Simulation summary

[optB88-vdW] CaSn₃Se₄ (space group Pm3̄m): volume of the conventional unit cell (Z = 1) = 224.6 Å³